crystal	symmetry	theory	result
V$_{2}$Se$_{3}$	#2	r2SCAN meta-GGA	mean V Bader volume 10.6 Å3; mean Se Bader volume 26.7 Å3
LaAgZn$_{2}$Al	#44	r2SCAN meta-GGA	mean La Bader volume 23.5 Å3; mean Ag Bader volume 24.3 Å3; mean Zn Bader volume 20.1 Å3; mean Al Bader volume 14.6 Å3
Hf$_{4}$NiCuAs$_{2}$	#6	r2SCAN meta-GGA	mean Hf Bader volume 14.9 Å3; mean Ni Bader volume 17.6 Å3; mean Cu Bader volume 17.7 Å3; mean As Bader volume 21.4 Å3
HfTiMo	#38	r2SCAN meta-GGA	mean Hf Bader volume 17.4 Å3; mean Ti Bader volume 14.3 Å3; mean Mo Bader volume 22.8 Å3
TlCoVCl$_{6}$	#5	r2SCAN+U+rVV10	mean Tl Bader volume 32.6 Å3; mean Co Bader volume 10.5 Å3; mean V Bader volume 9.4 Å3; mean Cl Bader volume 29.5 Å3
BaPdSb	#194	r2SCAN+rVV10	mean Ba Bader volume 28.0 Å3; mean Pd Bader volume 26.9 Å3; mean Sb Bader volume 34.2 Å3
Hf$_{2}$Co$_{12}$P$_{7}$	#174	r2SCAN meta-GGA	mean Hf Bader volume 12.3 Å3; mean Co Bader volume 10.0 Å3; mean P Bader volume 13.3 Å3
UMoC$_{2}$	#62	r2SCAN meta-GGA	mean U Bader volume 16.1 Å3; mean Mo Bader volume 12.7 Å3; mean C Bader volume 10.9 Å3
Nb3VRu2	Cmmm	r2SCAN meta-GGA	mean Nb Bader volume 14.6 Å3; mean V Bader volume 12.2 Å3; mean Ru Bader volume 19.0 Å3
Sc$_{2}$Ni$_{6}$C	#225	r2SCAN meta-GGA	mean Sc Bader volume 9.6 Å3; mean Ni Bader volume 12.9 Å3; mean C Bader volume 8.3 Å3
Li$_{4}$Cu$_{3}$Cr$_{3}$Sb$_{2}$O$_{16}$	#8	r2SCAN+U	mean Li Bader volume 2.9 Å3; mean Cu Bader volume 8.0 Å3; mean Cr Bader volume 7.4 Å3; mean Sb Bader volume 9.3 Å3; mean O Bader volume 12.8 Å3
TaI2Cl2	Immm	r2SCAN+rVV10	mean Ta Bader volume 13.8 Å3; mean I Bader volume 39.1 Å3; mean Cl Bader volume 29.3 Å3
Pd$_{2}$HfSn	#59	r2SCAN meta-GGA	mean Pd Bader volume 18.9 Å3; mean Hf Bader volume 13.6 Å3; mean Sn Bader volume 19.1 Å3
Sc$_{2}$TaFe	#99	r2SCAN meta-GGA	mean Sc Bader volume 15.8 Å3; mean Ta Bader volume 24.3 Å3; mean Fe Bader volume 21.2 Å3
Ti6Sn2Sb	P-62m	r2SCAN meta-GGA	mean Ti Bader volume 13.6 Å3; mean Sn Bader volume 30.0 Å3; mean Sb Bader volume 29.4 Å3
MgPt$_{2}$Al$_{9}$	#141	r2SCAN meta-GGA	mean Mg Bader volume 8.6 Å3; mean Pt Bader volume 36.7 Å3; mean Al Bader volume 13.1 Å3